Ba1 S4 Y2 (space group Pnma, No. 62) was studied in r2SCAN, where its interband spacing to the next-higher band at the electron band edge equals 0.58 eV, its closest approach in energy of the top valence band to the next lower band around the VBM equals 0.00 eV, its m$_h$* along the lightest direction equals 0.51 m_e, its hole effective mass in the heaviest direction equals 2.50 m_e, its depth of the highest opposite-spin valence state below the valence band maximum equals 0.00 eV and its splitting between the top two valence bands at the VBM equals 0.15 eV.